| Compound | Symmetry | Case | Method | Result |
|---|---|---|---|---|
| intermetallic Ni₄IrPd₃ | I4/mmm, no. 139 | - | r2SCAN meta-GGA | states at Fermi level with spin-orbit coupling 0.94 per eV per atom |
| tin tungsten oxide Sn₂WO₅ | P2₁/c, no. 14 | (010) facet, O-terminated, with Sn beneath, from the bulk band edges | HSE06 hybrid DFT | surface ionization energy 6.49 eV |